Computed values

Within r²SCAN, Mg2NbN3 (Cmc21) is found to have a bulk modulus B of 125 GPa.
Within r²SCAN+rVV10, a (101̄0)-oriented surface of rhombohedral Pd₄Th₃ (R3̄) is found to have a specific surface energy of 1.47 J m⁻².
Within PBEsol+DMFT, orthorhombic LiMoOP (Pmma) (-1.2% biaxial strain in the (100) plane) is found to have a largest persistent d-electron local moment in the paramagnet of 0.612 μ_B, a max. d-shell μ_inst of 1.837 μ_B and a quasiparticle mass enhancement 1/Z of 1.567.
Within r²SCAN, RbTaWO6 (Ima2) (at 300 K) is found to have a lattice contribution to the thermal conductivity of 2.0 W m-1 K-1, a κ_lat without phonon-isotope scattering of 2.0 W m-1 K-1, a κL at 100 nm grain size of 1.9 W m-1 K-1, a phononic thermal diffusivity of 0.98 mm²/s, an isochoric volumetric heat capacity of 2.04 MJ/(m³ K) and a heat-capacity-weighted anharmonic linewidth (% of frequency) of 3.3.